Within r²SCAN+U, Na2CrF5 (No. 15) is found to have a cell volume (32 atoms) of 415.4 Å³.
Within PBE+D3, B3 AlAs is found to have a cell volume (8 atoms) of 187.9 Å³.
Within PET-OMat-S (machine-learned potential), Co4As3PSeS3 (No. 146) is found to have a cell volume (hexagonal axes) of 522.8 Å³ and a number of atoms in the cell of 36.
Within r²SCAN, NaPdP (No. 123) is found to have a cell volume of 115.6 Å³ and a number of formula units Z of 2.
HfV2C2 (No. 44) was studied in PET-OMAD-S (machine-learned potential), where its cell volume (10 atoms) equals 115.4 Å³.
Within r²SCAN+D4, Bi2Se3 (No. 12) is found to have a cell volume (20 atoms) of 584.6 Å³.
Na2HPS4 (No. 1) was studied in PET-MAD-S 1.6 (machine-learned potential), where its cell volume equals 184.1 Å³, its number of atoms in the cell equals 8 and its volume per atom equals 23.01 Å³.
HfO2 (P42/nmc) was studied in PET-OMat-S+D3(BJ) (machine-learned potential), where its cell volume (Z = 2) equals 66.16 Å³.
MgCdHgZnS4 (No. 82) was studied in HSEsol, where its cell volume (16 atoms) equals 362.7 Å³.
Cr8PaSn8As7O48 (No. 35) was studied in r²SCAN+U, where its cell volume equals 1528 Å³, its number of formula units Z equals 2 and its volume per atom equals 10.61 Å³.
CoB9N9 (No. 160) was studied in r²SCAN, where its cell volume (hexagonal axes, Z = 3) equals 357.4 Å³ and its volume per atom equals 6.270 Å³.
Within HSE06, NaO (No. 12) is found to have a cell volume (8 atoms) of 109.9 Å³.
Lu2TeI2 (P-3m1) was studied in r²SCAN+rVV10, where its cell volume (5 atoms) equals 160.5 Å³ and its volume per atom equals 32.09 Å³.
Within r²SCAN+SOC, Zn2InAs2 (No. 139) is found to have a cell volume of 214.6 Å³ and a number of formula units Z of 2.
VSiO2 (No. 166) was studied in r²SCAN, where its cell volume (hexagonal axes) equals 115.5 Å³ and its number of atoms in the cell equals 12.
Within SevenNet-0 (machine-learned potential), Cu3Au-type Ni3Pt is found to have a cell volume (Z = 1) of 48.55 Å³.
AlB2-type CrB2 (No. 191) was studied in LAK, where its cell volume (Z = 1) equals 24.19 Å³.
LuSbO4 (No. 125) was studied in r²SCAN+rVV10, where its cell volume equals 142.2 Å³ and its number of formula units Z equals 2.
Mg6ZnIn (P-6m2) was studied in r²SCAN, where its cell volume equals 167.8 Å³ and its number of atoms in the cell equals 8.
Ti4InC2Te (No. 187) was studied in r²SCAN, where its cell volume (8 atoms) equals 120.8 Å³.
Within r²SCAN, ZrPb2CGe2 (No. 119) is found to have a cell volume of 283.6 Å³ and a number of atoms in the cell of 12.
Within r²SCAN, NiPdSi2 (No. 26) is found to have a cell volume of 106.6 Å³ and a number of formula units Z of 2.
Within PBE, LuAg2In (No. 225) is found to have a cell volume (16 atoms) of 330.1 Å³.
CaPdO3 (No. 182) was studied in r²SCAN+D3(BJ), where its cell volume (Z = 2) equals 133.6 Å³.
NiCo2TiO6 (No. 146) was studied in PET-OMat-S (machine-learned potential), where its cell volume (hexagonal axes, Z = 3) equals 283.5 Å³ and its volume per atom equals 9.450 Å³.
Within HISS, BeZnGe2Bi4 (No. 82) is found to have a cell volume of 467.2 Å³ and a number of atoms in the cell of 16.
MoW2 (No. 69) was studied in LAK, where its cell volume (Z = 4) equals 194.4 Å³.
Within vdW-DF2, kagome Fe3Sn2 (R-3m) is found to have a cell volume (hexagonal axes, 30 atoms) of 536.4 Å³.
MgMnNi4Au2N2 (I4/mmm) was studied in PBEsol (remark: not the ground state), where its cell volume equals 229.9 Å³ and its number of formula units Z equals 2.
Within PBEsol, ZrSiC2 (No. 156) is found to have a cell volume of 263.2 Å³, a number of formula units Z of 5 and a volume per atom of 13.16 Å³.
ZrVB4 (No. 71) was studied in r²SCAN, where its cell volume equals 109.4 Å³ and its number of atoms in the cell equals 12.
Within r²SCAN, In5Ga3P8 (No. 160) is found to have a cell volume (hexagonal axes) of 1137 Å³, a number of formula units Z of 3 and a volume per atom of 23.68 Å³.